First-principles data

Crystal  Symmetry  Functional  Result
Hf₃Te₄  P6₃/m, No. 176  r2SCAN+rVV10  energy above the convex hull 15 meV/atom; cohesive energy 5.17 eV atom⁻¹; total density of states (TDOS) at E_F 0.33 per eV per atom; Sommerfeld constant without mass enhancement 5.53 mJ/(mol K²); density ρ 8.63 g/cm^3; formation energy per atom including spin-orbit coupling -0.867 eV atom⁻¹
Pt₃Ge  Cmcm, No. 63  r²SCAN  energy above the convex hull 78 meV/atom; cohesive energy 5.47 eV atom⁻¹; total density of states (TDOS) at E_F 0.43 per eV per atom; Sommerfeld constant without mass enhancement 4.04 mJ/(mol K²); density ρ 17.28 g/cm^3; formation energy per atom including spin-orbit coupling -0.202 eV atom⁻¹
TiNiIrZn  F-43m  r²SCAN  energy above the convex hull 26 meV/atom; cohesive energy 5.07 eV atom⁻¹; total density of states (TDOS) at E_F 0.66 per eV per atom; Sommerfeld constant without mass enhancement 6.24 mJ/(mol K²); density ρ 11.3 g/cm^3; formation energy per atom including spin-orbit coupling -0.579 eV atom⁻¹
NiNbTeSe  Pmna, No. 53  r2SCAN+rVV10  energy above the convex hull 38 meV/atom; cohesive energy 4.84 eV atom⁻¹; total density of states (TDOS) at E_F 0.42 per eV per atom; Sommerfeld constant without mass enhancement 3.96 mJ/(mol K²); density ρ 7.07 g/cm^3; formation energy per atom including spin-orbit coupling -0.609 eV atom⁻¹
Au₂PtNi  R3m, No. 160  r²SCAN  energy above the convex hull 77 meV/atom; cohesive energy 4.28 eV atom⁻¹; total density of states (TDOS) at E_F 0.42 per eV per atom; Sommerfeld constant without mass enhancement 3.96 mJ/(mol K²); density ρ 17.3 g/cm^3; formation energy per atom including spin-orbit coupling 0.012 eV atom⁻¹
Ga₂Cu₅Ni  P4/mmm, No. 123  r²SCAN  energy above the convex hull 40 meV/atom; cohesive energy 3.85 eV atom⁻¹; total density of states (TDOS) at E_F 0.37 per eV per atom; Sommerfeld constant without mass enhancement 6.88 mJ/(mol K²); density ρ 8.97 g/cm^3
InCuCoSc  F4̄3m, No. 216  r²SCAN  energy above the convex hull 46 meV/atom; cohesive energy 4.04 eV atom⁻¹; total density of states (TDOS) at E_F 0.43 per eV per atom; Sommerfeld constant without mass enhancement 4.00 mJ/(mol K²); density ρ 7.32 g/cm^3
Pd₂La₃Si₃  Cmcm, No. 63  r²SCAN  energy above the convex hull 8 meV/atom; cohesive energy 5.19 eV atom⁻¹; total density of states (TDOS) at E_F 0.49 per eV per atom; Sommerfeld constant without mass enhancement 9.20 mJ/(mol K²); density ρ 6.32 g/cm^3
Ga₆Pd₅Ca₃  Pmmn, No. 59  r²SCAN  energy above the convex hull 24 meV/atom; cohesive energy 3.86 eV atom⁻¹; total density of states (TDOS) at E_F 0.47 per eV per atom; Sommerfeld constant without mass enhancement 15.5 mJ/(mol K²); density ρ 6.96 g/cm^3
InZn₂Au₂Ca  P3̄m1, No. 164  r²SCAN  energy above the convex hull 42 meV/atom; cohesive energy 2.84 eV atom⁻¹; total density of states (TDOS) at E_F 0.32 per eV per atom; Sommerfeld constant without mass enhancement 4.50 mJ/(mol K²); density ρ 9.39 g/cm^3; formation energy per atom including spin-orbit coupling -0.477 eV atom⁻¹
InBa₆Ge₂  Immm, No. 71  r²SCAN  energy above the convex hull 63 meV/atom; cohesive energy 3.00 eV atom⁻¹; total density of states (TDOS) at E_F 0.74 per eV per atom; Sommerfeld constant without mass enhancement 15.66 mJ/(mol K²); density ρ 4.63 g/cm^3
Co₂NdB₂  P2₁/c, No. 14  r²SCAN  energy above the convex hull 57 meV/atom; total density of states (TDOS) at E_F 0.44 per eV per atom; Sommerfeld constant without mass enhancement 5.15 mJ/(mol K²); density ρ 7.56 g/cm^3